DFT results

LiBe2PH2 (space group P21/m) was studied in r2SCAN, where its unit cell volume equals 141.0 Å³ and its number of atoms in the cell equals 12.
rhombohedral AlB4P3As2 (space group No. 160) was studied in PBEsol, where its unit cell volume (hexagonal axes) equals 418.2 Å³, its number of formula units Z equals 3 and its volume per atom equals 13.94 Å³.
Within PET-MAD-S 1.6 (machine-learned potential), monoclinic KO3Br (space group No. 11) is found to have a volume of the conventional unit cell of 183.9 Å³ and a number of formula units Z of 2.
Within r2SCAN+SOC, tetragonal Rh2NbTi5 (space group No. 115) is found to have a unit cell volume (8 atoms) of 127.0 Å³ and a volume per atom of 15.88 Å³.
hexagonal AlScY2O6 (space group No. 187) was studied in AM05, where its unit cell volume (Z = 1) equals 126.0 Å³.
Within PBE, orthorhombic GeSi5 (space group No. 51) is found to have a unit cell volume (Z = 2) of 250.9 Å³.
Within GFN1-xTB (tight binding), trigonal Si2GeSn (space group No. 156) is found to have a unit-cell volume (4 atoms) of 98.18 Å³.
Within PET-MAD (a learned potential that was trained on r2SCAN), at its own relaxed structure and not DFT's, rhombohedral Bi2Te3 (space group R-3m) is found to have a unit cell volume (hexagonal axes) of 543.4 Å³ and a number of formula units Z of 3.
Within PET-OMAD-S (machine-learned potential), monoclinic GaInAuCa (space group No. 12) is found to have a unit cell volume (Z = 4) of 338.0 Å³.
trigonal TiSiC2 (space group No. 156) was studied in PBEsol, where its unit cell volume (16 atoms) equals 185.1 Å³.
Within HSE06, triclinic SnIn2MgAs4 (space group No. 1) is found to have a unit cell volume of 447.7 Å³, a number of formula units Z of 2 and a volume per atom of 27.98 Å³.
Within PBE+D2, cubic InN is found to have a unit cell volume of 124.4 Å³, a number of atoms in the cell of 8 and a volume per atom of 15.55 Å³.
rhombohedral SiP (space group No. 166) was studied in vdW-DF-C09, where its volume of the conventional unit cell (hexagonal axes) equals 242.4 Å³ and its number of formula units Z equals 6.
rhombohedral ZrYP2 (space group No. 166) was studied in HSE06, where its cell volume V (hexagonal axes) equals 241.8 Å³, its number of atoms in the cell equals 12 and its volume per atom equals 20.15 Å³.
Within PBEsol, monoclinic In3BAs4 (space group No. 8) is found to have a cell volume of 383.9 Å³, a number of formula units Z of 2 and a volume per atom of 24.00 Å³.
orthorhombic CuMn3BaP3 (space group No. 65) was studied in r2SCAN, where its unit cell volume (32 atoms) equals 600.0 Å³.
Within CHGNet 0.3.0 (machine-learned potential), cubic Sn3Ge5 (space group No. 215) is found to have a cell volume V of 229.5 Å³ and a number of formula units Z of 1.
tetragonal Cu6MnCr (space group No. 123) was studied in PBEsol (remark: not the ground state), where its volume of the unit cell (Z = 1) equals 97.20 Å³.
tetragonal ZnAu5Sr (space group No. 119) was studied in mBEEF, where its cell volume V equals 269.6 Å³ and its number of formula units Z equals 2.
Pb2FeSbO6 (space group Fm-3m) was studied in PET-OMat-S (machine-learned potential) (remark: not the ground state), where its cell volume V (Z = 4) equals 526.0 Å³.
Within r2SCAN+rVV10, rhombohedral GaCsSe3 (space group No. 148) is found to have a unit-cell volume (hexagonal axes) of 2986 Å³ and a number of formula units Z of 18.
Within r2SCAN, Sr3MnRuO7 (space group Cmcm) is found to have a conventional cell volume (48 atoms) of 615.8 Å³.
orthorhombic SnNiY2Se6 (space group No. 62) was studied in r2SCAN+rVV10, where its unit cell volume equals 927.6 Å³, its number of atoms in the cell equals 40 and its volume per atom equals 23.19 Å³.
hexagonal SnO2 (space group No. 180) was studied in PBEsol, where its volume of the conventional unit cell equals 204.0 Å³ and its number of atoms in the cell equals 9.